Computed values

Within r2SCAN meta-GGA, Pt2Sn3 on Si(111) is found to have an interface energy of 0.54 J/m².
Al4YSr in F-43m ((110) in-plane biaxial strain of -1%) was studied in HSE06 hybrid DFT, where its lowest optical phonon at the zone centre (negative if imaginary) equals 142.3 cm⁻¹.